Computed values

DFT-r2SCAN run on ZnAl8As9 (space group Imm2) finished: cell volume V = 822.2 Å³, number of formula units Z = 2, volume per atom = 22.84 Å³
DFT-r2SCAN run on Ca2InGaO5 (space group Ima2) finished: cell volume V (36 atoms) = 480.2 Å³
BLYP run on AuTeI (space group P21/c) (remark: it relaxed far from the starting structure) finished: cell volume V (12 atoms) = 814.8 Å³, volume per atom = 67.90 Å³
DFT-r2SCAN run on Nd2TiO2Se3 (space group C2221) finished: cell volume V (32 atoms) = 681.0 Å³, volume per atom = 21.28 Å³
PBE+D3(BJ) run on hexagonal-diamond Ge (space group P63/mmc) finished: cell volume V = 92.26 Å³, number of atoms in the cell = 4
DFT-PBEsol run on MgY2Sc (space group P4/mmm) finished: cell volume V (Z = 1) = 108.5 Å³
DFT-r2SCAN run on BePb3S4 (space group I-42m) finished: cell volume V (16 atoms) = 460.6 Å³
DFT-r2SCAN run on Ti3O (space group P312) finished: cell volume V (24 atoms) = 324.2 Å³